DFT results

tetragonal IrS4Y5 in I4/mmm, tetragonal by r2SCAN -> unscreened plasma energy of free electrons 3.72 eV, least unscreened plasma energy over polarisations 2.34 eV, lowest plasmon 13.16 eV, plasmonic quality −ε1/ε2 at 633 nm 0.28, sunlight absorbed by an opaque piece 46 %, daylight through a 10 nm film 61 %
tetragonal ordered YPt2Ga1.5Al0.5 in P-4m2, tetragonal by r2SCAN -> unscreened plasma energy of free electrons 4.31 eV, least unscreened plasma energy over polarisations 2.83 eV, lowest plasmon 14.91 eV, plasmonic quality −ε1/ε2 at 633 nm 0.49, sunlight absorbed by an opaque piece 37 %, daylight through a 10 nm film 38 %
orthorhombic Ga6InZn6 in Immm, orthorhombic by r2SCAN -> unscreened plasma energy of free electrons 7.88 eV, least unscreened plasma energy over polarisations 7.05 eV, lowest plasmon 13.11 eV, plasmonic quality −ε1/ε2 at 633 nm 1.9, sunlight absorbed by an opaque piece 11 %, daylight through a 10 nm film 9 %
tetragonal Bi3CaPd12 in P4/mmm, tetragonal by r2SCAN -> unscreened plasma energy of free electrons 2.47 eV, least unscreened plasma energy over polarisations 1.77 eV, plasmonic quality −ε1/ε2 at 633 nm 0.09, sunlight absorbed by an opaque piece 38 %, daylight through a 10 nm film 15 %, width of hyperbolic range 0.00 eV
tetragonal Co2PdPtSi2 in P4mm, tetragonal by r2SCAN -> unscreened plasma energy of free electrons 3.94 eV, least unscreened plasma energy over polarisations 3.71 eV, lowest plasmon 19.29 eV, sunlight absorbed by an opaque piece 51 %, daylight through a 10 nm film 23 %, width of hyperbolic range 0.00 eV
ScMgAu2Ga2 in P-3m1 by r2SCAN -> unscreened plasma energy of free electrons 5.77 eV, least unscreened plasma energy over polarisations 5.15 eV, lowest plasmon 12.58 eV, plasmonic quality −ε1/ε2 at 633 nm 0.09, sunlight absorbed by an opaque piece 40 %, daylight through a 10 nm film 31 %
orthorhombic Fe2Pt2Rh3 in Cmmm, orthorhombic by r2SCAN -> unscreened plasma energy of free electrons 5.59 eV, least unscreened plasma energy over polarisations 2.41 eV, plasmonic quality −ε1/ε2 at 633 nm 0.62, sunlight absorbed by an opaque piece 24 %, daylight through a 10 nm film 13 %, width of hyperbolic range 0.00 eV
orthorhombic Pd2Sc5 in Ibam, orthorhombic by r2SCAN -> unscreened plasma energy of free electrons 1.90 eV, least unscreened plasma energy over polarisations 1.58 eV, lowest plasmon 12.13 eV, plasmonic quality −ε1/ε2 at 633 nm 0.20, sunlight absorbed by an opaque piece 48 %, daylight through a 10 nm film 33 %
orthorhombic C4Nb6Rh in Cmcm, orthorhombic by r2SCAN -> unscreened plasma energy of free electrons 3.14 eV, least unscreened plasma energy over polarisations 2.11 eV, lowest plasmon 22.21 eV, plasmonic quality −ε1/ε2 at 633 nm 0.06, sunlight absorbed by an opaque piece 40 %, daylight through a 10 nm film 22 %
orthorhombic CaGeSn in Cmcm, orthorhombic by r2SCAN -> unscreened plasma energy of free electrons 5.29 eV, least unscreened plasma energy over polarisations 3.90 eV, lowest plasmon 13.15 eV, plasmonic quality −ε1/ε2 at 633 nm 0.56, sunlight absorbed by an opaque piece 35 %, daylight through a 10 nm film 30 %
monoclinic Hf2N3Zr2 in C2/m, monoclinic by r2SCAN -> unscreened plasma energy of free electrons 4.14 eV, least unscreened plasma energy over polarisations 3.74 eV, lowest plasmon 14.58 eV, plasmonic quality −ε1/ε2 at 633 nm 0.15, sunlight absorbed by an opaque piece 40 %, daylight through a 10 nm film 23 %
orthorhombic In2Mg5Sr in Immm, orthorhombic by r2SCAN -> unscreened plasma energy of free electrons 4.47 eV, least unscreened plasma energy over polarisations 4.33 eV, lowest plasmon 10.70 eV, plasmonic quality −ε1/ε2 at 633 nm 0.37, sunlight absorbed by an opaque piece 35 %, daylight through a 10 nm film 17 %
Sc4Ir2CuZn in R-3m by r2SCAN -> unscreened plasma energy of free electrons 4.92 eV, lowest plasmon 13.74 eV, plasmonic quality −ε1/ε2 at 633 nm 0.04, sunlight absorbed by an opaque piece 45 %, daylight through a 10 nm film 44 %, width of hyperbolic range 0.00 eV
tetragonal Au4NiZn2 in I4/mmm, tetragonal by r2SCAN -> unscreened plasma energy of free electrons 3.60 eV, least unscreened plasma energy over polarisations 3.08 eV, plasmonic quality −ε1/ε2 at 633 nm 0.63, sunlight absorbed by an opaque piece 30 %, daylight through a 10 nm film 21 %, width of hyperbolic range 0.00 eV
tetragonal CrGaMo in I4mm, tetragonal by r2SCAN -> unscreened plasma energy of free electrons 2.04 eV, least unscreened plasma energy over polarisations 1.51 eV, lowest plasmon 19.79 eV, sunlight absorbed by an opaque piece 45 %, daylight through a 10 nm film 15 %, width of hyperbolic range 0.00 eV
orthorhombic Au4Ca3Ga4 in Immm, orthorhombic by r2SCAN -> unscreened plasma energy of free electrons 5.11 eV, least unscreened plasma energy over polarisations 3.73 eV, lowest plasmon 11.56 eV, plasmonic quality −ε1/ε2 at 633 nm 1.3, sunlight absorbed by an opaque piece 28 %, daylight through a 10 nm film 43 %
monoclinic AuCoSc4 in C2/c, monoclinic by r2SCAN -> unscreened plasma energy of free electrons 2.06 eV, least unscreened plasma energy over polarisations 1.91 eV, lowest plasmon 12.71 eV, sunlight absorbed by an opaque piece 47 %, daylight through a 10 nm film 29 %, width of hyperbolic range 0.00 eV
orthorhombic B2ErOs in Pnma, orthorhombic by r2SCAN -> unscreened plasma energy of free electrons 2.00 eV, least unscreened plasma energy over polarisations 1.78 eV, lowest plasmon 20.95 eV, sunlight absorbed by an opaque piece 52 %, daylight through a 10 nm film 24 %, width of hyperbolic range 0.00 eV
monoclinic Mg3Ru2Y4 in P2/m, monoclinic by r2SCAN -> unscreened plasma energy of free electrons 2.77 eV, least unscreened plasma energy over polarisations 2.51 eV, lowest plasmon 11.10 eV, plasmonic quality −ε1/ε2 at 633 nm 0.21, sunlight absorbed by an opaque piece 41 %, daylight through a 10 nm film 29 %
hexagonal RhScY in P-62m, hexagonal by r2SCAN -> unscreened plasma energy of free electrons 2.71 eV, least unscreened plasma energy over polarisations 2.25 eV, lowest plasmon 8.09 eV, sunlight absorbed by an opaque piece 48 %, daylight through a 10 nm film 29 %, width of hyperbolic range 0.00 eV
La4N3S in R-3m by r2SCAN -> unscreened plasma energy of free electrons 2.86 eV, least unscreened plasma energy over polarisations 1.00 eV, lowest plasmon 1.36 eV, interband onset 0.39 eV, width of clear window above plasmon 0.86 eV, sunlight absorbed by an opaque piece 66 %
TaV2C2 in R-3m by r2SCAN -> unscreened plasma energy of free electrons 4.81 eV, least unscreened plasma energy over polarisations 4.74 eV, lowest plasmon 10.38 eV, sunlight absorbed by an opaque piece 42 %, daylight through a 10 nm film 21 %, width of hyperbolic range 0.00 eV
orthorhombic Pt3Sr2Zn4 in Cmce, orthorhombic by r2SCAN -> unscreened plasma energy of free electrons 3.70 eV, least unscreened plasma energy over polarisations 2.96 eV, lowest plasmon 11.24 eV, plasmonic quality −ε1/ε2 at 633 nm 0.26, sunlight absorbed by an opaque piece 39 %, daylight through a 10 nm film 30 %
orthorhombic Ni3PSi in Pmc2_1, orthorhombic by r2SCAN -> unscreened plasma energy of free electrons 4.20 eV, least unscreened plasma energy over polarisations 2.92 eV, lowest plasmon 20.36 eV, plasmonic quality −ε1/ε2 at 633 nm 0.03, sunlight absorbed by an opaque piece 41 %, daylight through a 10 nm film 23 %
orthorhombic AuSnY2 in Amm2, orthorhombic by r2SCAN -> unscreened plasma energy of free electrons 2.84 eV, least unscreened plasma energy over polarisations 1.91 eV, lowest plasmon 12.91 eV, sunlight absorbed by an opaque piece 50 %, daylight through a 10 nm film 29 %, width of hyperbolic range 0.08 eV
tetragonal InPt9Ta2 in P4/mmm, tetragonal by r2SCAN -> unscreened plasma energy of free electrons 2.33 eV, least unscreened plasma energy over polarisations 1.82 eV, sunlight absorbed by an opaque piece 43 %, daylight through a 10 nm film 12 %, width of hyperbolic range 0.00 eV, mean interband ε2 from 800 to 2500 nm 29
hexagonal MnN in P6_3/mmc, hexagonal by r2SCAN -> unscreened plasma energy of free electrons 3.35 eV, lowest plasmon 10.82 eV, sunlight absorbed by an opaque piece 49 %, daylight through a 10 nm film 34 %, mean interband ε2 from 800 to 2500 nm 27
C16 RhZr2 by r2SCAN -> unscreened plasma energy of free electrons 3.59 eV, lowest plasmon 10.26 eV, sunlight absorbed by an opaque piece 38 %, daylight through a 10 nm film 19 %, width of hyperbolic range 0.00 eV, mean interband ε2 from 800 to 2500 nm 45
Y2NiGa3 in P3m1 by r2SCAN -> unscreened plasma energy of free electrons 3.03 eV, least unscreened plasma energy over polarisations 2.72 eV, lowest plasmon 13.90 eV, sunlight absorbed by an opaque piece 44 %, daylight through a 10 nm film 23 %, width of hyperbolic range 0.00 eV
tetragonal Al4AuNi5 in P4/mmm, tetragonal by r2SCAN -> unscreened plasma energy of free electrons 6.11 eV, least unscreened plasma energy over polarisations 5.67 eV, lowest plasmon 16.10 eV, plasmonic quality −ε1/ε2 at 633 nm 0.47, sunlight absorbed by an opaque piece 37 %, daylight through a 10 nm film 38 %
monoclinic Au3CuPt in C2/c, monoclinic by r2SCAN -> unscreened plasma energy of free electrons 6.57 eV, least unscreened plasma energy over polarisations 6.35 eV, plasmonic quality −ε1/ε2 at 633 nm 0.52, sunlight absorbed by an opaque piece 32 %, daylight through a 10 nm film 30 %, width of hyperbolic range 0.00 eV
cubic Cr4HfW in F-43m, cubic by r2SCAN -> unscreened plasma energy of free electrons 4.11 eV, lowest plasmon 21.77 eV, sunlight absorbed by an opaque piece 38 %, daylight through a 10 nm film 8 %, mean interband ε2 from 800 to 2500 nm 32